Simulation summary

When RuSc (space group #74) is calculated with r2SCAN, the absolute value of the nuclear quadrupole coupling constant of ruthenium is 37.1 MHz and the highest NQR transition frequency for Ru is 10.9 MHz.
When ZrSiTe (space group #129) is calculated with r2SCAN+rVV10, the enthalpy of formation is -0.91 eV atom⁻¹.
We ran HSE06 on Ba3RuO7 (space group P4/mbm) and found that its calculated E<sub>g</sub>^dir is 0.50 eV, its calculated E<sub>g</sub>^SOC is 0.36 eV and its calculated SOC-corrected minimum direct gap is 0.45 eV.
We ran HSE06+D3 on a free-standing 2D crystal of InClBr<sub>2</sub> (space group #1) (2 layers) and found that its cleavage energy E<sub>cl</sub> is 0.12 J/m2.
When Zn<sub>2</sub>CdMgO<sub>4</sub> (space group #156) is calculated with r2SCAN, the lowest optical phonon frequency at Γ (imaginary shown as negative) is 47.44 cm-1, the Tr(κ<sub>L</sub>)/3 at room temperature is 14.00 W/m·K, the phonon thermal conductivity perpendicular to the c-axis at room temperature is 18.06 W/m·K, the c-axis component of the lattice thermal conductivity tensor at room temperature is 5.869 W/m·K and the lattice thermal conductivity (κ<sub>xx</sub> + κ<sub>yy</sub> + κ<sub>zz</sub>)/3 at room temperature with one isotope per element is 14.86 W/m·K.
When ZnEu<sub>2</sub>Li (space group #123) is calculated with r2SCAN+rVV10, the bulk modulus B is 23 GPa.
When Ru2B3 (space group P63/mmc) is calculated with r2SCAN, the CIELAB lightness L* is 69, the CIELAB a* is 3, the CIE b* is -6 and the chroma in the CIE L*a*b* colour space is 6.
When AuBaO<sub>4</sub> (space group #2) is calculated with HSE06, the lowest optical phonon frequency at Γ (imaginary shown as negative) is 54.61 cm-1.
When ZnRuCoTi (space group #216) is calculated with r2SCAN, the magnetic moment per atom is 0.00 μB/atom.
We ran r2SCAN+rVV10 on MnK<sub>2</sub>Se<sub>2</sub>S (space group #2) and found that its magnetic moment per atom is 0.00 μB/atom.
We ran the study of doping limits (r2SCAN, against HSE06's band edges) on SnZnK<sub>2</sub>Te<sub>4</sub> (space group #121) and found that its n-type dopability limit below the conduction-band minimum (CBM) is 0.071 eV.
We ran r2SCAN on Pd<sub>6</sub>Ca<sub>2</sub>Ge (space group #166) and found that its elastic tensor component C<sub>11</sub> is 161 GPa, its elastic tensor component C<sub>12</sub> is 78.6 GPa, its elastic tensor component C<sub>13</sub> is 103 GPa, its elastic tensor component C<sub>33</sub> is 151 GPa, its elastic tensor component C<sub>44</sub> is 35.5 GPa and its elastic tensor component C<sub>14</sub> is -1.0 GPa.
When MnCrSe<sub>4</sub> (space group #12) is calculated with rVV10, the lowest optical phonon frequency at Γ (imaginary shown as negative) is 86.14 cm-1.
When SnAg<sub>6</sub>Sb (space group #25) is calculated with r2SCAN, the interband imaginary permittivity ε″ at 0.5 eV is 65, the interband imaginary permittivity ε″ at 0.75 eV is 44, the interband imaginary permittivity ε″ at 1 eV is 29, the interband imaginary permittivity ε″ at 1.25 eV is 27, the interband imaginary permittivity ε″ at 1.5 eV is 30 and the interband imaginary permittivity ε″ at 2 eV is 30.
We ran r2SCAN with spin–orbit coupling on hole-type charge carriers in Mg(H<sub>2</sub>PO<sub>4</sub>)<sub>2</sub>·2H<sub>2</sub>O (space group #14) (remark: The holes are so heavy that they may hop rather than move in bands, which the calculation assumes) and found that its maximum power factor per unit relaxation time (PF/τ) at room temperature is 5.9 ×10¹⁰ W/(m K² s), its maximum power factor per unit relaxation time (PF/τ) at 600 K is 5.0 ×10¹⁰ W/(m K² s) and its maximum power factor per unit relaxation time (PF/τ) at 900 K is 4.1 ×10¹⁰ W/(m K² s).
When Ni on ZrO2 is measured, the work of adhesion is 0.9 J/m² (liquid metal). We ran r2SCAN+rVV10 on Ni(001)/ZrO<sub>2</sub>(111) (baddeleyite type) (remark: this method failed a lab check: a work of adhesion's change between two substrates) and found that its work of separation is 1.65 J/m2, its work of adhesion W<sub>ad</sub> (at most 2γ_metal) is 1.65 J/m2 and its wetting angle is 116 °.